{"compound": "Sc3RuAl2", "space_group": "P4/mmm", "method": "r2SCAN", "electric field gradient (EFG) Vzz at ruthenium nuclei [×10²¹ V/m²]": 1.80, "ruthenium electric field gradient (EFG) asymmetry parameter": 0.00, "magnitude of CQ(Ru) [MHz]": 20.0, "frequency of the uppermost Ru NQR line [MHz]": 6.00, "electric field gradient (EFG) Vzz at aluminum nuclei [×10²¹ V/m²]": -0.42, "aluminum electric field gradient (EFG) asymmetry parameter": 0.00}
{"compound": "PbGeO₄", "space_group": "P2/c", "method": "r2SCAN", "calculated bandgap energy [eV]": 0.7}
{"compound": "inverse trirutile WCr₂O₆", "space_group": "P4₂/mnm", "system": "calculated at 300 K", "method": "r²SCAN+U", "percentage ratio of third-order to harmonic forces under classical thermal sampling": 14, "% of heat-carrying phonon scattering from 4ph processes": 3, "percentage contribution of tunneling to thermal conductivity": 1}
{"compound": "Im-3m Na(110) on P63/mmc Tb(10-10)", "method": "r²SCAN+rVV10", "work per unit area to separate the interface into two free surfaces [J m-2]": 0.920, "minimum interfacial distance [Å]": 3.44, "contact potential Vc [eV]": -0.491}